Simulation summary

GGA-PBE predicts that La2MoO6 [Ccce] has a total magnetic moment per formula unit of 0.00 Bohr magnetons.
r²SCAN gives VPd5 [Cmmm] (remark: other calculations of this phase find no net moment) a total magnetic moment per formula unit of 1.38 Bohr magnetons.
GGA-PBE gives AgFe2AsO6 [C2] a total magnetic moment per formula unit of 0.00 Bohr magnetons.
optB86b-vdW predicts that Rb4Br [P-3m1] has a total magnetic moment per formula unit of 0.00 Bohr magnetons.
r²SCAN gives SrMnPt2(CN)4 [C2/m] (remark: the magnetic order is undecided) a total magnetic moment per formula unit of 0.00 Bohr magnetons.
r²SCAN+rVV10 predicts that iron antimonate [P2_1/c] has a total magnetic moment per formula unit of 0.00 Bohr magnetons.
r²SCAN predicts that BiAlGe6O16 [Pmmn] has a total magnetic moment per formula unit of 0.00 Bohr magnetons.
GGA-PBE gives Ca2AsH [P-3m1] a total magnetic moment per formula unit of 0.00 Bohr magnetons.
r²SCAN+D4 predicts that La4SbO4I [P2/m] has a total magnetic moment per formula unit of 0.00 Bohr magnetons.
HSE predicts that MnO2 [Pnnm] has a total magnetic moment per formula unit of 0.00 Bohr magnetons.
r²SCAN+U predicts that Hf3W2(PO4)6 [R3] has a total magnetic moment per formula unit of 0.00 Bohr magnetons.
HSE gives TmWB4 [Pbam] (remark: 4f moments left out) a total magnetic moment per formula unit of 0.00 Bohr magnetons.